Simulation summary

formula	space group	case	method	remark	result
scandium titanium nitride Sc2TiN3	No. 139	-	HSE	-	lowest optical phonon frequency at Γ (imaginary shown as negative) 250.8 cm⁻¹
lead copper oxide PbCu2O3	No. 65	-	r²SCAN	-	lowest optical phonon frequency at Γ (imaginary shown as negative) -122.7 cm⁻¹
Zn3Al2S5Se	No. 146	biaxially strained by -1.5% in the (0001) plane, cell otherwise fixed	r²SCAN	-	lowest optical phonon frequency at Γ (imaginary shown as negative) 78.56 cm⁻¹; mean electronic dielectric constant ε_∞ 5.142; directionally averaged long-wavelength refractive index 2.268; refractive index difference n_e − n_o 0.027
ZrAgIn intermetallic	No. 216	-	MACE-MPA-0 (machine-learned potential)	-	lowest optical phonon frequency at Γ (imaginary shown as negative) 134.8 cm⁻¹
RhPt2Sn intermetallic	No. 123	-	r²SCAN	-	lowest optical phonon frequency at Γ (imaginary shown as negative) 97.01 cm⁻¹
AuSbS2	Pnma	-	rVV10	-	lowest optical phonon frequency at Γ (imaginary shown as negative) -59.43 cm⁻¹
3R-niobium(IV) sulfide	-	-1% (0001) biaxial strain	GFN1-xTB (tight binding)	doubtful: it relaxed to a cell whose proportions differ from the given one's by over 8%	lowest optical phonon frequency at Γ (imaginary shown as negative) 157.4 cm⁻¹
Pb2Hg4Se3S3	No. 1	-	PET-OMAD-S (machine-learned potential)	-	lowest optical phonon frequency at Γ (imaginary shown as negative) 20.54 cm⁻¹
SnSi4C	No. 44	-	HSE	-	lowest optical phonon frequency at Γ (imaginary shown as negative) 76.54 cm⁻¹
sodium gallium arsenide NaGaAs	No. 12	-2% (001) biaxial strain	BEEF-vdW	doubtful: the pseudopotential, basis or grid may have caused an error	lowest optical phonon frequency at Γ (imaginary shown as negative) -44.44 cm⁻¹
strontium zirconium iron oxide Sr2ZrFeO6	No. 225	-	PET-OMat-S (machine-learned potential)	-	lowest optical phonon frequency at Γ (imaginary shown as negative) -124.5 cm⁻¹
Cs3NaMoWO8	P3m1	+1% biaxial strain in the (0001) plane	r²SCAN	-	lowest optical phonon frequency at Γ (imaginary shown as negative) 29.44 cm⁻¹; mean electronic dielectric constant ε_∞ 2.692; directionally averaged long-wavelength refractive index 1.641; refractive index difference n_e − n_o 0.033
NaRhGa	P4/nmm	-	r²SCAN	-	lowest optical phonon frequency at Γ (imaginary shown as negative) 103.9 cm⁻¹
Bi2STeCl2	No. 156	-1% uniaxial deformation along [0001]	rVV10	-	lowest optical phonon frequency at Γ (imaginary shown as negative) 23.29 cm⁻¹
WSi2C3	No. 44	+1.5% uniaxial deformation along [001]	GGA-PBEsol	-	lowest optical phonon frequency at Γ (imaginary shown as negative) 169.0 cm⁻¹
niobium monoarsenide (NbAs)	No. 109	+2.4% (100) biaxial strain	GGA-PBEsol	-	lowest optical phonon frequency at Γ (imaginary shown as negative) 142.8 cm⁻¹
zirconium iron gallium carbide Zr2FeGaC	No. 123	-	GGA-PBEsol	not the ground state	lowest optical phonon frequency at Γ (imaginary shown as negative) 61.28 cm⁻¹
AlBN2	No. 115	-	r²SCAN	-	lowest optical phonon frequency at Γ (imaginary shown as negative) 446.0 cm⁻¹; average κ_L at 300 K 98.70 W m⁻¹ K⁻¹; phonon thermal conductivity κ_ph in the plane normal to c at 300 K 105.2 W m⁻¹ K⁻¹; directionally averaged lattice thermal conductivity at 300 K without isotope scattering 101.3 W m⁻¹ K⁻¹
WAl2	Cmcm	at 3 GPa	HSE	-	lowest optical phonon frequency at Γ (imaginary shown as negative) 131.7 cm⁻¹
Cu2MgSiS4	No. 7	-	PET-OMat-S (machine-learned potential)	-	lowest optical phonon frequency at Γ (imaginary shown as negative) 60.40 cm⁻¹
MgPd5	Cmmm	-	PET-OMat-S (machine-learned potential)	-	lowest optical phonon frequency at Γ (imaginary shown as negative) 113.2 cm⁻¹
Ba2MgTe2Cl2	No. 139	-	PET-OMAD-S (machine-learned potential)	-	lowest optical phonon frequency at Γ (imaginary shown as negative) -54.22 cm⁻¹
tantalum palladium antimonide TaPd6Sb	No. 123	-	GGA-PBEsol	-	lowest optical phonon frequency at Γ (imaginary shown as negative) 82.41 cm⁻¹; ρ_ph(300 K) in the ab plane 31.95 micro-ohm cm; c-axis resistivity due to electron-phonon scattering at 300 K 42.96 micro-ohm cm; electron-phonon coupling strength λ 0.292; electron mean free path at 300 K 5.743 nm
WPt2 intermetallic	No. 71	+2% (001) biaxial strain	HSE12	-	lowest optical phonon frequency at Γ (imaginary shown as negative) 102.3 cm⁻¹